First-principles data

MoCo2 (Immm) by r2SCAN meta-GGA (remark: doubtful) => unit cell volume 73.76 Å³, number of atoms in the cell 6
Pt7Cu (Fm-3m) by GFN1-xTB (tight binding) => unit cell volume 537.6 Å³, number of atoms in the cell 32, volume per atom 16.80 Å³